DFT results

Task: estimate the DFT (r2SCAN) result for AuCo4Zr (F-43m, #216).
Answer: unit cell volume 322.6 Å³, number of atoms in the cell 24 and volume per atom 13.44 Å³

Q: What does r2SCAN+rVV10 give for Sn2Ni2Ba (P4/nmm, #129)?
A: The unit cell volume is 218.0 Å³ and the number of atoms in the cell is 10.